1. amorphous Ni–Ta–P alloy (56 at.% Ni, 28 at.% Ta and 16 at.% P): r2SCAN meta-GGA (remark: a learned potential made the glass; this method failed its lab check) κ_tot at 100 K 1.65 W/m·K, κ_tot at 150 K 2.34 W/m·K, κ_tot at 200 K 3.00 W/m·K, κ_tot at 250 K 3.64 W/m·K, κ_tot at 400 K 5.59 W/m·K, κ_tot at 500 K 6.91 W/m·K